First-principles data

Ag$_2$AuF$_6$Ga [C2/m] was studied in r2SCAN, where its m$_e$* equals 0.96 mₑ.
GaGeO$_3$ [P$\bar{3}$1m] was studied in r2SCAN, where its m$_e$* equals 0.30 mₑ.